DFT results

monoclinic Ga2Si2O7(100) surface (P21/c) by r²SCAN -> valence band maximum below the vacuum level 8.4 eV
hexagonal HfBaAs2(11-20) surface (P63/mmc), 8.0 Å film by GGA-PBEsol -> valence band maximum below the vacuum level 3.4 eV
NdCuO3 (Pnma), (010) surface by r²SCAN+U (remark: 4f levels left out) -> valence band maximum below the vacuum level 5.6 eV
CrTiMoO6 (P42nm), (210) surface, ending in 3 O over CrTiMo, from the bulk band edges by r²SCAN+U -> valence band maximum below the vacuum level 6.7 eV